Computed values

Within HSE06+D3, CuHg<sub>2</sub>InSe<sub>4</sub> (Cm, no. 8) is found to have a calculated E<sub>g</sub>^dir of 0.33 eV, a calculated electronic band gap E<sub>g</sub> with SOC included of 0.27 eV, a crystallographic density D<sub>x</sub> of 7.20 g/cc and an E<sub>hull</sub> (compound itself excluded from the hull) of 26 meV/atom.

Within r²SCAN, Na4Al3Si3O12I (P-43n) is found to have a frequency of the most intense IR-active phonon of 989 1/cm, an I<sub>IR</sub> of the strongest band of 4560 km/mol, an infrared intensity sum of 13055 km/mol and a highest infrared-active longitudinal optical mode frequency of 1074 1/cm.

GaOCl (P2<sub>1</sub>/m, no. 11) was studied in r²SCAN+D3(BJ), where its lowest Γ-point phonon frequency excluding acoustic modes (imaginary reported as negative) equals 54.05 1/cm.

In<sub>2</sub>Se<sub>3</sub> (Cm, no. 8) was studied in HSE, where its calculated bandgap energy equals 1.0 eV. When In2Se3 (phase not stated) is measured, the band gap is 1.3 eV.

CaCu<sub>4</sub>ZnGa<sub>2</sub> (R-3m, no. 166) was studied in r²SCAN, where its spectral width of the hyperbolic regime equals 0.00 eV and its average interband dielectric loss factor ε″ over the 800–2500 nm band equals 31.

Within r²SCAN, Ca8Au2Sn (C2/m) is found to have a σ<sub>abs</sub>/V for a small spherical nanoparticle in water at λ = 400–700 nm of 35 μm²/μm³ and a σ<sub>abs</sub>/V for a small spherical nanoparticle in water at λ = 700–1350 nm of 6.2 μm²/μm³.

Within r²SCAN, ZrAgZn<sub>17</sub> (R3m, no. 160) is found to have a resistivity × MFP, worst axis of 28.9 ×10⁻¹⁶ Ω m².

Within r²SCAN, Pd<sub>12</sub>PtIn<sub>3</sub> (P4/mmm, no. 123) is found to have a R at λ = 450 nm of 61 %, a R at λ = 550 nm of 61 %, a R at λ = 633 nm of 62 % and a R at λ = 650 nm of 64 %.

Within r²SCAN, CsPaIrO6 (Imma) is found to have a 5p orbital population per Cs atom (occupied states) of 5.9, a barycentre of the filled part of the Cs 5p band referenced to the valence band edge E<sub>v</sub> of -7.09 eV, a 6d orbital population per Pa atom (occupied states) of 1.6, a barycentre of the filled part of the Pa 6d band referenced to the valence band edge E<sub>v</sub> of -3.37 eV, a 5f orbital population per Pa atom (occupied states) of 1.5 and a barycentre of the filled part of the Pa 5f band referenced to the valence band edge E<sub>v</sub> of -2.01 eV.

CaMgInZn<sub>3</sub> (I4/mmm, no. 139) was studied in HSE, where its atomic volume equals 21 A^3/atom.

Within r²SCAN, Ca<sub>2</sub>SnO<sub>2</sub>S<sub>2</sub> (C2/m, no. 12) (remark: without LO-TO splitting) is found to have a highest phonon wavenumber at q = 0 (without LO–TO splitting) of 595 1/cm.

Within HSE, YSc<sub>3</sub>O<sub>6</sub> (R-3, no. 148) (remark: doubtful: two programs disagree under PBEsol) is found to have an Im(ñ) at 193 nm of 0.244.

Zr4Si2CN (P-3m1) (-2.25% biaxial strain in the (0001) plane) was studied in LDA, where its electronic DOS in a window of about ±0.2 eV centered on the Fermi energy equals 0.329 states/eV per atom, its E(ε) − E(0) equals 13.74 meV/atom and its average in-plane stress (tensile positive) equals -6.648 GPa.

Within r²SCAN + SOC, AgPt<sub>2</sub>S<sub>4</sub> (P2/m, no. 10) (remark: The undoped crystal's own electrons and holes change the coefficient by 10 μV/K or more up to 10¹⁸ per cm³ at 600 K and up to 10¹⁹ at 900 K, and the second set's often at heavier doping and lower temperature too. Those values, of which some even have their sign reversed, hang on the gap, and on giving electrons and holes the same relaxation time. r2SCAN usually makes a gap too narrow. HSE06 gives these bands a gap of 1.12 eV) is found to have a S (undoped, τ ∝ 1/DOS, 300 K) of -578 μV K⁻¹, a S (undoped, τ ∝ 1/DOS, 600 K) of -267 μV K⁻¹ and a S (undoped, τ ∝ 1/DOS, 900 K) of -182 μV K⁻¹.

ScCoNiGe<sub>2</sub> (I-4m2, no. 119) was studied in SevenNet-0 (machine-learned potential), where its formation energy per atom equals -0.6 eV per atom.

Within r²SCAN, ScHfZn4 (F-43m) is found to have a Bader partial charge averaged over Sc sites of 1.40 e, a Bader partial charge averaged over Hf sites of 1.03 e and a Bader partial charge averaged over Zn sites of -0.61 e.

Within r²SCAN, Mg<sub>2</sub>SnO<sub>4</sub> (P4<sub>1</sub>22, no. 91) (600 K) is found to have a lattice component of thermal conductivity (κ<sub>l</sub>) of 7.7 W/m·K, a phonon thermal conductivity of the isotopically pure crystal of 7.8 W/m·K, a lattice thermal conductivity κ<sub>L</sub> for 100 nm grains of 4.5 W/m·K, a phonon thermal diffusivity of 2.3 mm²/s, a C<sub>V</sub> per unit volume of 3.31 MJ/(m³ K) and a heat-capacity-weighted anharmonic linewidth (% of frequency) of 2.1.

Ba2ZrO4 (Pbam) was studied in r²SCAN, where its EFG V<sub>zz</sub> (Ba) equals -19.8 ×10²¹ V/m², its η<sub>Q</sub>(Ba) equals 0.25, its unsigned quadrupole coupling constant (QCC) of Ba equals 113 MHz, its maximum barium nuclear quadrupole resonance (NQR) frequency equals 57.0 MHz, its EFG V<sub>zz</sub> (Zr) equals 14.2 ×10²¹ V/m² and its η<sub>Q</sub>(Zr) equals 0.95.

WCr<sub>2</sub>Pt<sub>8</sub> (Immm, no. 71) was studied in r²SCAN, where its DOS at the Fermi level equals 0.54 per eV per atom.

Hf<sub>4</sub>TeS<sub>3</sub>H<sub>4</sub>Br<sub>4</sub> (R3m, no. 160) was studied in r²SCAN+D3(BJ), where its formation energy per atom equals -1.4 eV per atom.

Cu4PtO5 (Cccm) was studied in r²SCAN+U+rVV10, where its atomic volume equals 11 A^3/atom.

RhSeBr (C2/m, no. 12) was studied in r²SCAN+rVV10, where its E_above_hull equals 0.0 meV/atom, its energy of cohesion equals 3.90 eV per atom and its crystallographic density D<sub>x</sub> equals 6.43 g/cc.

the Sb<sub>2</sub>Te<sub>3</sub>(0001)/V<sub>2</sub>O<sub>5</sub>(001) interface was studied in r²SCAN+rVV10, where its work of separation equals 0.40 J/m², its shortest nearest-neighbour distance across the interface equals 2.96 angstrom and its interface dipole barrier equals -2.72 eV.

Within r²SCAN+rVV10, the Pd(100)/AlInN<sub>2</sub>(100) [wurtzite (11-20)] interface, fit 3 (remark: this method failed a lab check: work of separation) is found to have a work of separation of 2.54 J/m².